Y2CuO4 in Cmce, (311) surface, ending in half a plane of O over 2 O and O, from the bulk band edges by DFT (r2SCAN) → surface ionisation energy 5.50 eV
BeAl2O4 in R-3 by hybrid DFT (HSE06) → calculated energy gap 6.62 eV [expt.: BeAl2O4 (chrysoberyl, Pnma): band gap = 9.0 eV (single crystal)]
hcp Ti by DFT (r2SCAN) → electronic density of states near the Fermi level (within about 0.4 eV) 1.135 states/eV per atom
HfTiZnIn in P4mm by PET-OMAD-S (machine-learned potential) → arithmetic mean of the Voigt and Reuss shear moduli 48.92 GPa, VRH-averaged elastic modulus E 127.5 GPa, elastic modulus C11 157.5 GPa, elastic modulus C12 77.09 GPa, elastic modulus C13 89.99 GPa, elastic modulus C33 141.1 GPa
monoclinic Sr₂ScCrO₆ in C2/m by r2SCAN+U → me* (4° from a*) 0.86 mₑ, electron m* at 4° relative to the c axis 1.9 mₑ, electron effective mass along b 2.0 mₑ
triclinic C₂₈H₁₆Cd₂N₄O₈ in P1̄ by r2SCAN+rVV10 → N 2p electron count per atom (filled states) 3.4, occupied N 2p band center relative to the valence band maximum -5.47 eV, H 1s electron count per atom (filled states) 0.7, occupied H 1s band center relative to the valence band maximum -6.37 eV, Cd 4d electron count per atom (filled states) 10, occupied Cd 4d band center relative to the valence band maximum -6.65 eV
tetragonal SrAu₂Si₂ in I4/mmm by DFT (r2SCAN) → superconducting transition temperature for μ* = 0.10 1.2 K, superconducting transition temperature for μ* = 0.16 0.32 K
K5CoO2Te in P4/mmm by r2SCAN+rVV10 → conduction-band effective mass 0.91 mₑ